Q: What does LDA give for magnesium aluminum selenide (MgAl2Se4) (space group R-3m)?
A: The cell volume V (hexagonal axes) is 491.1 Å³ and the number of atoms in the cell is 21.